{"compound": "AgV2O6", "space_group": "C2/c", "method": "HSE06", "theoretical energy band gap [eV]": 1.79}